r2SCAN, harmonic run on tetragonal Be₂GeSiN₄ in I4̄ finished: ratio of the frequencies just above and just below the lowest phonon gap in r2SCAN (1 for a gapless spectrum) = 1.13, E_ZPE (r2SCAN) = 109.6 meV/atom, r2SCAN vibrational entropy at 298 K = 68.8 J/(mol K)
r²SCAN run on tetragonal TiTaSn in I4/mmm finished: E_hull = 44 meV/atom, atomization energy per atom = 5.53 eV/atom, electronic density of states at the Fermi level N(EF) = 0.51 per eV per atom, band-structure Sommerfeld coefficient γ_band = 3.60 mJ/(mol K²), calculated density = 9.88 g/cc, formation energy per atom including spin-orbit coupling = -0.232 eV/atom
r²SCAN run on monoclinic Zr₆Pd₅Au in C2/m finished: E_hull = 75 meV/atom, atomization energy per atom = 5.43 eV/atom, electronic density of states at the Fermi level N(EF) = 0.87 per eV per atom, band-structure Sommerfeld coefficient γ_band = 24.6 mJ/(mol K²), calculated density = 9.56 g/cc, formation energy per atom including spin-orbit coupling = -0.599 eV/atom
GGA-PBEsol run on pyrite-type OsO₂ finished: lowest ω_opt(Γ) (< 0 if imaginary) = 171.5 cm^-1, average linear CTE at room temperature = 3.783 ×10⁻⁶ K⁻¹, Grüneisen constant γ at room temperature = 1.291, Cp (300 K) = 53.46 J/(mol K), entropy (298.15 K) = 45.36 J/(mol K) [experiment: OsO2 (P42/mnm): heat capacity = 13.646 cal/(mol K) (298 K); OsO2 (rutile, P42/mnm): linear thermal expansion coefficient = 2.1 10⁻⁶/K (in the basal plane, 298 K); OsO2 (tetragonal, P42/mnm): standard entropy = 51.88 J/(mol K) (298 K)]
r²SCAN run on Sc2NiIr in P4/mmm finished: E_hull = 16 meV/atom, atomization energy per atom = 5.77 eV/atom, electronic density of states at the Fermi level N(EF) = 0.45 per eV per atom, band-structure Sommerfeld coefficient γ_band = 4.28 mJ/(mol K²), calculated density = 8.75 g/cc, formation energy per atom including spin-orbit coupling = -0.800 eV/atom
r²SCAN run on Heusler LuPd₂In in Fm3̄m finished: lattice vibrational entropy at 50 K = 30.0 J/(mol K), lattice vibrational entropy at 100 K = 78.0 J/(mol K), lattice vibrational entropy at 200 K = 140.4 J/(mol K), lattice vibrational entropy at 298 K = 179.2 J/(mol K), lattice vibrational entropy at 600 K = 248.0 J/(mol K), lattice vibrational entropy at 1000 K = 298.8 J/(mol K)
PBEsol+DMFT run on hexagonal close-packed Nb finished: coefficient of the T-linear term in the electronic heat capacity = 3.780 mJ/(mol K²) [experiment: Nb (Im-3m): Sommerfeld coefficient = 7.8 mJ/(mol K²) (normal state, low-temperature specific heat)]
r²SCAN run on Ni₃Sn₂ co-doped with Au (4 of 12 Ni sites) and Zn (4 of 8 Sn sites) finished: relative volume of formation = -4.63 %, energy of formation ΔEf = -0.188 eV/atom, E_hull (compound itself excluded from the hull) = 0.048 eV/atom
r²SCAN run on monoclinic V₅Al₈ in Cm finished: atomization energy per atom = 4.26 eV/atom, electronic density of states at the Fermi level N(EF) = 0.42 per eV per atom, band-structure Sommerfeld coefficient γ_band = 12.7 mJ/(mol K²), calculated density = 4.04 g/cc [experiment: V5Al8 (gamma-brass, Cu5Zn8 type, I-43m): density = 3.97 g/cm³ (single crystal)]
PBEsol+DMFT run on rhombohedral MoBr₆ in R3̄, 8 GPa finished: coefficient of the T-linear term in the electronic heat capacity = 1.701 mJ/(mol K²)
r2SCAN+rVV10 run on orthorhombic La₄SbSe₂S in Imma finished: E_hull = 33 meV/atom, atomization energy per atom = 5.63 eV/atom, electronic density of states at the Fermi level N(EF) = 0.51 per eV per atom, band-structure Sommerfeld coefficient γ_band = 9.68 mJ/(mol K²), calculated density = 6.18 g/cc, formation energy per atom including spin-orbit coupling = -2.107 eV/atom
r²SCAN run on monoclinic GdP₅ in P2₁/m finished: lattice vibrational entropy at 50 K = 12.6 J/(mol K), lattice vibrational entropy at 100 K = 43.8 J/(mol K), lattice vibrational entropy at 200 K = 103.8 J/(mol K), lattice vibrational entropy at 298 K = 151.2 J/(mol K), lattice vibrational entropy at 600 K = 246.6 J/(mol K), lattice vibrational entropy at 1000 K = 321.0 J/(mol K)
PBEsol+DMFT run on tetragonal Ti₃Fe₂Al(101) surface in P4/mmm, slab thickness = 8.3 Å finished: coefficient of the T-linear term in the electronic heat capacity = 14.232 mJ/(mol K²)
r²SCAN run on cubic ZnBe₃Se₄ in P4̄3m finished: isochoric molar heat capacity at 50 K = 37.6 J/(mol K), isochoric molar heat capacity at 100 K = 86.4 J/(mol K), isochoric molar heat capacity at 200 K = 142.4 J/(mol K), isochoric molar heat capacity at 298 K = 168.0 J/(mol K), isochoric molar heat capacity at 600 K = 190.4 J/(mol K), isochoric molar heat capacity at 1000 K = 196.0 J/(mol K)
r2SCAN+rVV10 run on monoclinic BiTaF₈ in P2₁/m finished: isochoric molar heat capacity at 50 K = 61 J/(mol K), isochoric molar heat capacity at 100 K = 119 J/(mol K), isochoric molar heat capacity at 200 K = 181 J/(mol K), isochoric molar heat capacity at 298 K = 210 J/(mol K), isochoric molar heat capacity at 600 K = 237 J/(mol K), isochoric molar heat capacity at 1000 K = 245 J/(mol K)
r2SCAN+rVV10, harmonic, at constant volume run on rhombohedral HgGaSbTe in R3m finished: molar heat capacity at constant volume at 298 K (harmonic, r²SCAN) = 96.4 J/(mol K)